AFQMC on the volume (with the RPA's size correction) run on double perovskite Ba2InNbO6 finished: volume by AFQMC = 14.16 Å³ per atom, correction by AFQMC to the volume = -1.2 %, bulk modulus by AFQMC = 165 GPa